Computed values

Within DFT-r2SCAN, Cu₆Zn₃Ga₂ (C2/m) is found to have a mean Bader effective charge QB of Cu of -0.13 e, a mean Bader effective charge QB of Zn of 0.16 e and a mean Bader effective charge QB of Ga of 0.14 e.
Mn₂NbGa (P4/mmm) was studied in DFT-r2SCAN, where its imaginary part of the interband dielectric function at 0.5 eV equals 21, its imaginary part of the interband dielectric function at 0.75 eV equals 27, its imaginary part of the interband dielectric function at 1 eV equals 23, its imaginary part of the interband dielectric function at 1.25 eV equals 23, its imaginary part of the interband dielectric function at 1.5 eV equals 25 and its imaginary part of the interband dielectric function at 2 eV equals 25.
Ca₃GeBr₈ (R-3m) was studied in r2SCAN+rVV10, where its exfoliation energy equals 10.5 meV Å⁻², its layer exfoliation energy (ΔE_exf) equals 53 meV/atom, its ionisation energy I of the free-standing layer equals 6.89 eV and its χ (monolayer) equals 3.19 eV.
TaVSe₄ (P2/m) was studied in rev-vdW-DF2, where its formation energy equals -0.76 eV atom⁻¹.
V2Ni (Fmmm) was studied in MEAM (force field) (remark: doubtful: it relaxed to a cell whose proportions differ from the given one's by over 8%), where its V/N equals 12.8 Å³/atom.
A (121)-oriented surface of Lu₃Cu₄Si₄ (Immm) was studied in DFT-r2SCAN, where its surface energy γ equals 1.51 J m-2.
Interstitial O in Sr2Hf3O8 (C2/m) was studied in DFT-HSE06, where its double acceptor level (-1/-2) above Ev equals 3.53 eV and its double acceptor level (-1/-2) below Ec equals 2.42 eV.
Ba₄Sn₂O (P2₁/m) was studied in r2SCAN + SOC (remark: The undoped crystal's own electrons and holes change the coefficient by 10 μV/K or more up to 10²⁰ per cm³ at 300 K, up to 10²⁰ at 600 K and up to 10²⁰ at 900 K, and the second set's often at heavier doping and lower temperature too. Those values, of which some even have their sign reversed, hang on the overlap, and on giving electrons and holes the same relaxation time. r2SCAN can close a real gap. HSE06 gives these bands no gap), where its thermopower S at 300 K (undoped, direction of third-highest electrical conductivity) equals -36 uV/K, its thermopower S at 600 K (undoped, direction of third-highest electrical conductivity) equals -87 uV/K and its thermopower S at 900 K (undoped, direction of third-highest electrical conductivity) equals -119 uV/K.